BaRhBi (space group C2/m) by r2SCAN+rVV10 → optical dielectric constant (real part, 633 nm) 0.08, ε″(633 nm) 14
Ge(TeO3)2 (space group P21/c), Cr on Te's site by r2SCAN with HSE06 band edges → (2-/-) thermodynamic transition level above the valence band edge 4.65 eV, (2-/-) thermodynamic transition level below the conduction band edge 0.73 eV
triclinic TiCuPSe₅ (space group P-1, No. 2), Se-site F (F_Se), 2i site, fractional coordinates 0.28, 0.44, 0.67, growth regime where this defect forms most readily by r2SCAN+rVV10 with HSE06 band edges → formation energy (charge +1, Fermi level at VBM) 0.99 eV, formation energy (charge 0, Fermi level at VBM) 1.40 eV, formation energy (charge -1, Fermi level at VBM) 2.04 eV
monoclinic ZnCu₂SiSSe₃ (space group Cm, No. 8) by PBEsol (remark: without LO-TO splitting) → highest-frequency Γ mode without LO–TO splitting 449 cm-1